First-principles data

Crystal, Symmetry, System, Theory, Remark, Result
tetragonal La2Co4Ge3As, P4mm, -, r2SCAN, -, magnetic polarization J 0.24 T; spin polarization at EF 5 %
orthorhombic Ti3SiN, Cmcm, dilute O_N, r2SCAN, with a chemical potential of -4.2 eV for the replaced atom, solution energy E_sol (elemental solute reference) -5.77 eV
tetragonal copper magnesium tin selenide (Cu2MgSnSe4), P-42m, electron transport, HSE06 with spin–orbit coupling, -, highest power factor normalised by the relaxation time at 300 K 2.0 ×10¹⁰ W/(m K² s); highest power factor normalised by the relaxation time at 600 K 7.0 ×10¹⁰ W/(m K² s); highest power factor normalised by the relaxation time at 900 K 14 ×10¹⁰ W/(m K² s)
orthorhombic Ba2MgBi3, Pnma, -, r2SCAN+rVV10, -, Ba 5d PDOS at EF (states/eV/Ba atom) 0.20; Bi 6s PDOS at EF (states/eV/Bi atom) 0.017; Bi 6p PDOS at EF (states/eV/Bi atom) 0.48